{"formula": "monoclinic Sm2C2Te", "sg": "C2/m", "xc": "HSE06 hybrid DFT", "unit cell volume (Z = 2) [Å³]": 211.2}
{"formula": "Cr", "sg": "Im-3m", "xc": "DFT (PBEsol)", "unit cell volume (2 atoms) [Å³]": 22.23}
{"formula": "monoclinic CaV2O6", "sg": "C2/m", "xc": "r2SCAN meta-GGA", "unit cell volume (Z = 2) [Å³]": 254.9}
{"formula": "trigonal Ga4TeS3", "sg": "P3m1", "xc": "PET-MAD-S 1.6+D3(BJ) (machine-learned potential)", "unit cell volume (8 atoms) [Å³]": 187.4, "volume per atom [Å³]": 23.43}
{"formula": "tetragonal ZnSnAs2", "sg": "P-4m2", "xc": "DFT-LDA", "conventional cell volume (Z = 1) [Å³]": 97.09}
{"formula": "Ga3Al2InN3P3", "sg": "P31m", "xc": "DFT-LDA", "conventional cell volume (Z = 1) [Å³]": 187.0, "volume per atom [Å³]": 15.58}
{"formula": "Cu3Au-type CrPt3", "xc": "r2SCAN+rVV10", "cell volume V (4 atoms) [Å³]": 58.44}
{"formula": "orthorhombic AuAlSe2", "sg": "Pccm", "xc": "r2SCAN+rVV10+SOC", "unit cell volume (Z = 2) [Å³]": 202.3}
{"formula": "monoclinic Ba7Mn4O15", "sg": "P21/c", "xc": "r2SCAN+U", "unit-cell volume [Å³]": 770.1, "number of atoms in the cell": 52}
{"formula": "orthorhombic K2Li4BiSb", "sg": "Pmm2", "xc": "HISS", "volume of the conventional unit cell (8 atoms) [Å³]": 227.1}
{"formula": "tetragonal Ag2AuAl", "sg": "P4/mmm", "xc": "r2SCAN meta-GGA", "conventional cell volume (4 atoms) [Å³]": 67.14}
{"formula": "tetragonal BaSrCa2O4", "sg": "P4/mmm", "xc": "r2SCAN meta-GGA", "conventional cell volume (8 atoms) [Å³]": 134.9}
{"formula": "tetragonal Mg2Cd2ZnS5", "sg": "I-4m2", "xc": "DFT (PBEsol)", "volume of the unit cell [Å³]": 453.6, "number of formula units Z": 2}
{"formula": "La2HfZrGe2", "sg": "Immm", "xc": "optB88-vdW", "volume of the conventional unit cell [Å³]": 303.0, "number of formula units Z": 2}
{"formula": "SbTeO", "sg": "I4/mmm", "xc": "TM", "volume of the conventional unit cell (12 atoms) [Å³]": 259.0}
{"formula": "cubic Tc2FeGe", "sg": "Fm-3m", "xc": "r2SCAN meta-GGA", "cell volume [Å³]": 214.2, "number of atoms in the cell": 16, "volume per atom [Å³]": 13.39}
{"formula": "monoclinic Sr3MgC8", "sg": "Cm", "xc": "PET-OMat-S (machine-learned potential)", "volume of the unit cell [Å³]": 427.8, "number of formula units Z": 2}
{"formula": "monoclinic Ag3AlP2", "sg": "Pm", "xc": "r2SCAN+rVV10", "unit cell volume (78 atoms) [Å³]": 1442}
{"formula": "Ce2N2Te", "sg": "P-3m1", "xc": "r2SCAN meta-GGA", "volume of the unit cell (5 atoms) [Å³]": 102.0, "volume per atom [Å³]": 20.39}
{"formula": "hexagonal Ca3RhBi3", "sg": "P-6m2", "xc": "r2SCAN meta-GGA", "volume of the conventional unit cell (Z = 1) [Å³]": 200.0}
{"formula": "rhombohedral HfZr2N", "sg": "R-3m", "xc": "r2SCAN meta-GGA", "volume of the conventional unit cell (hexagonal axes, Z = 3) [Å³]": 214.3}
{"formula": "rhombohedral SnGeO3", "sg": "R-3", "xc": "r2SCAN+rVV10", "unit-cell volume (hexagonal axes) [Å³]": 436.6, "number of atoms in the cell": 30}
{"formula": "monoclinic HgAsP", "sg": "Cm", "xc": "optB88-vdW", "unit cell volume (6 atoms) [Å³]": 158.8}
{"formula": "orthorhombic RbHO", "sg": "Cmc21", "xc": "r2SCAN+rVV10", "unit-cell volume [Å³]": 182.6, "number of atoms in the cell": 12}